r²SCAN with spin–orbit coupling predicts that free carriers (electrons) in Cd3ZnO4 (P-43m) (remark: The undoped crystal's own electrons and holes change the coefficient by 10 μV/K or more up to 10¹⁸ per cm³ at 600 K and up to 10¹⁹ at 900 K, and the second set's often at heavier doping and lower temperature too. Those values hang on the gap, and on giving electrons and holes the same relaxation time. r2SCAN usually makes a gap too narrow. HSE06 gives these bands a gap of 1.21 eV) has a thermopower at 900 K for a doping level of 1e+18 cm⁻³ of -99 μV K⁻¹, a thermopower at 900 K for a doping level of 1e+19 cm⁻³ of -109 μV K⁻¹ and a thermopower at 900 K for a doping level of 1e+20 cm⁻³ of -73 μV K⁻¹.